First-principles data

Crystal; Symmetry; System; Functional; Result
orthorhombic PtNi7; Cmmm; +0.8% biaxial strain in the (001) plane; PET-OMat-S (machine-learned potential); "ΔE vs. the undeformed cell 1.086 meV per atom; mean biaxial stress (tension positive) 1.856 GPa"
monoclinic Cu2Ga2SeTe3; C2; -3.6% biaxial strain in the (001) plane; PET-OMat-S (machine-learned potential); "ΔE vs. the undeformed cell 18.11 meV per atom; mean biaxial stress (tension positive) -3.057 GPa"
hexagonal Ba2Zn2SiPb; P-6m2; +2.25% shear strain between [1-100] and [11-20]; PET-OMat-S (machine-learned potential); "ΔE vs. the undeformed cell 1.001 meV per atom; shear stress τ 0.473 GPa"
cubic ZrIr7; Fm-3m; +2% uniaxial strain along [110], other dimensions held; PET-OMat-S (machine-learned potential); "ΔE vs. the undeformed cell 9.740 meV per atom; uniaxial tensile stress (negative in compression) 10.11 GPa"
rhombohedral In6GaN7; R3; +2.4% uniaxial strain along [1-100], other dimensions held; GFN1-xTB (tight binding); "ΔE vs. the undeformed cell 3.732 meV per atom; uniaxial tensile stress (negative in compression) 2.951 GPa"
Ag; Fm-3m; +0.75% biaxial strain in the (111) plane; MACE-MPA-0 (machine-learned potential); "ΔE vs. the undeformed cell 0.889 meV per atom; mean biaxial stress (tension positive) 1.030 GPa"
cubic TaNbWMo; F-43m; +1.5% uniaxial strain along [001]; SevenNet-l3i5 (machine-learned potential); "ΔE vs. the undeformed cell 1.637 meV per atom; uniaxial tensile stress (negative in compression) 2.033 GPa"
CdHgSTe; Pmm2; -0.8% biaxial strain in the (001) plane; WC; "ΔE vs. the undeformed cell 0.477 meV per atom; mean biaxial stress (tension positive) -0.321 GPa"